CdN₂Si (I4̄2d, #122) (+2.4% biaxial strain in the (001) plane) was studied in r2SCAN+D4, where its static dielectric constant κ equals 12.

AgCs₅F₆ (C2/m, #12) was studied in DFT-r2SCAN, where its mean Bader charge on cesium atoms equals 0.89 e, its mean Bader charge on silver atoms equals 0.70 e and its mean Bader charge on fluorine atoms equals -0.86 e.

Within DFT-HSE06, K₃SeTaTe₃ (R3m, #160) (+2.4% uniaxial strain along [1-100], other dimensions held) is found to have a calculated band gap of 2.1 eV.

Within MACE-MPA-0 (machine-learned potential), S₄Se₂Sn₂Ta (C2/m, #12) (remark: doubtful: it includes the strain energy of another functional's geometry) is found to have an E_form of -0.5 eV per atom.